First-principles data

Crystal; Space group; Method; Remark; Unit cell volume [Å³]; Number of formula units Z
hydrogen chloride; Pnma; r²SCAN+D3(BJ); doubtful: two programs disagree under rev-vdW-DF2; 146.0; 4